First-principles data

[DFT-r2SCAN] V4CoNi3Cu4 [P-1]: cell volume (24 atoms) = 280.3 Å³
[DFT-r2SCAN] Pb3Sn2S2Se3 [R3m]: cell volume (hexagonal axes, Z = 3) = 823.8 Å³
[r2SCAN+rVV10] FeLa₂S₄ [I4̄m2]: cell volume (14 atoms) = 332.2 Å³
[DFT-PBEsol] Cu₂Ga₂S₃Se [C2]: cell volume = 304.3 Å³, number of formula units Z = 2